Computed values

r2SCAN+U gives Na2Co2B12O21 (space group C2/c) a net moment of 0.00 μB/formula unit. r2SCAN+rVV10 predicts that HgZn2S3 (space group Fdd2) has a net moment of 0.00 μB/formula unit. MS-B86bl predicts that tetragonal Y₃CoZn₂ (space group P4/mmm, tetragonal) (remark: another spin order may be lower) has a net moment of 0.62 μB/formula unit. DFT (r2SCAN) gives cubic LiTi₂Mo (space group Fm3̄m, cubic) a net moment of 0.00 μB/formula unit. DFT (r2SCAN) predicts that Ti2Nb3Co4CuGe5 (space group C2) has a net moment of 0.00 μB/formula unit. r2SCAN+rVV10 gives RuPt2O6 (space group P-31m) (remark: another spin order may be lower) a net moment of 2.00 μB/formula unit. DFT (r2SCAN) predicts that tetragonal EuFe₂Si₂ (space group I4/mmm, tetragonal) (remark: other calculations of this phase find no net moment) has a net moment of 8.18 μB/formula unit. DFT (r2SCAN) predicts that Fe2YO (space group Imma) has a net moment of 0.08 μB/formula unit. r2SCANh gives tetragonal Ba₈ZrTi₇O₂₄ (space group I4mm, tetragonal) a net moment of 0.00 μB/formula unit. r2SCAN+D3 gives B20 iron monosilicide a net moment of 0.00 μB/formula unit. PBEsol+SOC predicts that tetragonal PdNi₂Al (space group P4/mmm, tetragonal) (remark: another spin order may be lower) has a net moment of 0.63 μB/formula unit. DFT (r2SCAN) predicts that monoclinic ZrVSe₄ (space group P2/m, monoclinic) (remark: the magnetic order is undecided) has a net moment of 1.10 μB/formula unit. DFT (r2SCAN) predicts that tetragonal PrCoGe (space group P4/nmm, tetragonal) (remark: other calculations of this phase find no net moment) has a net moment of 2.40 μB/formula unit. DFT (r2SCAN) gives monoclinic TaNiPd₄Au₄ (space group C2/m, monoclinic) a net moment of 0.00 μB/formula unit. rSCAN predicts that CaMnIrO4 (space group P2/m) (remark: another spin order may be lower) has a net moment of 3.99 μB/formula unit. r2SCAN+U+rVV10 predicts that orthorhombic copper(II) chromate (CuCrO₄) (space group Cmcm, orthorhombic) has a net moment of 0.00 μB/formula unit. DFT (r2SCAN) gives monoclinic Na₂ZnSnO₄ (space group P2/m, monoclinic) a net moment of 0.00 μB/formula unit. rev-vdW-DF2 predicts that trigonal iron ditelluride (FeTe₂) (space group P3̄m1, trigonal) has a net moment of 0.00 μB/formula unit. DFT (PBE) predicts that trigonal Ba₂EuPt₂ (space group P3̄m1, trigonal) has a net moment of 0.00 μB/formula unit. r2SCAN+rVV10 gives LuTa7O19 (space group P-6c2) a net moment of 0.00 μB/formula unit. DFT (r2SCAN) gives triclinic K₃MgHf₂Ti₂Te₁₀ (space group P1̄, triclinic) (remark: the magnetic order is undecided) a net moment of 1.00 μB/formula unit. r2SCAN+rVV10 predicts that tetragonal Na₃Ba₄SiO (space group I4/mcm, tetragonal) has a net moment of 1.04 μB/formula unit. DFT (r2SCAN) predicts that rhombohedral FeCoF₆ (space group R3̄, rhombohedral) has a net moment of 1.00 μB/formula unit. SCAN gives cubic magnesium chromite (MgCr₂O₄) (space group Fd3̄m, cubic) (remark: in its own antiferromagnetic order) a net moment of 0.00 μB/formula unit.